Computed values

Formula & Symmetry & Method & Plasma frequency [eV] & Rms Fermi velocity [×10⁵ m/s] & Resistivity times mean free path [×10⁻¹⁶ Ω m²] & Lowest plasma frequency [eV] & Highest plasma frequency [eV] & Resistivity times mean free path along best axis [×10⁻¹⁶ Ω m²] \\
\hline
AlCa2Ga2Pd5 & No. 127 & r²SCAN & 3.94 & 5.64 & 19.3 & 3.65 & 4.47 & 15.9 \\